Calculated properties

## WSiC2 (P3m1)
r²SCAN results
bulk modulus B0: 235 GPa

## Sr3Ga2N4 (Pnna, no. 52)
DD-RSH-CAM with spin-orbit coupling results
theoretical energy by which the lowest direct gap exceeds the band gap with the DD-RSH-CAM functional: 0.00 eV